Calculated properties

When Rh2GaSn (P4/mmm, #123) is calculated with r2SCAN, the R at λ = 450 nm is 49 %, the R at λ = 550 nm is 51 %, the R at λ = 633 nm is 51 % and the R at λ = 650 nm is 51 %.
When electrons in the conduction band of AgCu2SbS4 (I-42m, #121) is calculated with HSE06 + spin-orbit coupling, the 900 K Seebeck coefficient when doped to 1e+18 carriers per cubic centimeter is -377 uV/K, the 900 K Seebeck coefficient when doped to 1e+19 carriers per cubic centimeter is -274 uV/K, the 900 K Seebeck coefficient when doped to 1e+20 carriers per cubic centimeter is -157 uV/K and the 900 K Seebeck coefficient when doped to 1e+21 carriers per cubic centimeter is -88 uV/K.